DFT results

r²SCAN+rVV10 run on C3H4OSe [P-1] finished: density = 2.09 g/cm3, energy above the convex hull of competing phases = 337 meV atom⁻¹, cohesive energy = 4.31 eV atom⁻¹
r²SCAN+U+rVV10 run on TiMoCl6 [P312] finished: density = 3.06 g/cm3, energy above the convex hull of competing phases = 6 meV atom⁻¹
r2SCAN run on AlB2-type ScB2 [P6/mmm], -0.8% biaxial strain in the (10-10) plane finished: λ = 0.313, electronic MFP λe (T = 300 K) = 14.11 nm
r2SCAN run on LiYF4 [I41/a] finished: EST (hole) = 1.80 eV, depth of the in-gap state of the self-trapped hole = 4.26 eV